Computed values

Task: estimate the r2SCAN result for Ba8O(O2)7 (P4/nmm).
Answer: bulk modulus 75 GPa